formula	space group	functional	C_abs/V of a small sphere in water (400–700 nm) [μm²/μm³]	C_abs/V of a small sphere in water (700–1350 nm) [μm²/μm³]
intermetallic Mn2TaAl	P4/mmm, No. 123	r2SCAN	12	5.4
intermetallic Ca6AgGa2	P42/mnm, No. 136	r2SCAN	36	4.4
TcRu3	P63/mmc	r2SCAN	5.1	3.2
intermetallic Ag2Zn2Sn	P4/mbm, No. 127	r2SCAN	8.0	1.8
intermetallic YMnAl5	P4/mmm, No. 123	r2SCAN	14	4.5
intermetallic In2Sn3Bi2	Pnnm, No. 58	r2SCAN+rVV10	6.2	1.4
Pd3AgSb8	R-3	r2SCAN	10	3.2
V3Mn	R-3m	r2SCAN	9.6	3.2
La (lanthanum)	P6/mmm, No. 191	r2SCAN	14	3.6
intermetallic Pd7Cu4Zn	P-3m1, No. 164	r2SCAN	20	4.5
intermetallic Y6Ag16Al7	Fm-3m, No. 225	r2SCAN	26	4.4
intermetallic AgAl5	P-3m1, No. 164	r2SCAN	3.9	1.2
La3Cu2Zn	P4/mmm	r2SCAN	22	6.6
Sc5Cu4Ag	P4/mmm	r2SCAN	27	8.9
inverse Heusler Fe2NiSi	-	r2SCAN	16	7.0
Ca3YSb2	Immm	r2SCAN+rVV10	9.6	6.1
intermetallic La3Cu2In7	R-3m, No. 166	r2SCAN	13	3.5
scandium tin nitride Sc7Sn3N2	I4/mmm, No. 139	r2SCAN	16	6.4
Nb2W3Mo6	C2/m	r2SCAN	10	3.8
Y3RhGa5	P-62m	r2SCAN	12	5.1
Sc3Cu2Al4	C2/m	r2SCAN	20	6.1
lanthanum cobalt tin carbide La2Co2Sn2C	C2/m, No. 12	r2SCAN	15	5.6
intermetallic Hf4In5Al2	P2/m, No. 10	r2SCAN	11	4.0
CuMn2O4	I41/amd	r2SCAN+U	21	9.6